compound  space group  theory  result
RuNi2Ga3  P4/mmm  r2SCAN+rVV10  unit cell volume 74.31 Å³; number of atoms in the cell 6
orthorhombic CdAg2GeSSe3  Aem2  PBEsol  volume of the unit cell 794.5 Å³; number of formula units Z 4; volume per atom 24.83 Å³